{"formula": "Yb5Ru19P12", "sg": "P-62m, no. 189", "xc": "DFT (r2SCAN)", "mean Bader effective charge QB of Yb [e]": 1.54, "mean Bader effective charge QB of Ru [e]": -0.15, "mean Bader effective charge QB of P [e]": -0.40}